First-principles data

AlZn in P4/nmm, tetragonal by DFT-r2SCAN -> mean net atomic charge of Zn from Bader analysis -0.29 e, mean net atomic charge of Al from Bader analysis 0.29 e
AlGa2Pd4Sc in R-3m, rhombohedral by DFT-r2SCAN -> width of the hyperbolic frequency range 0.00 eV, average interband ε₂ between 800 and 2500 nm 22
KNa2GaO3 in Pnma by DFT-r2SCAN -> volume 14.4 Å3/atom
Pd3Te4 in C2/m, monoclinic by DFT-r2SCAN -> shortest Pd–Te bond length 2.71 Å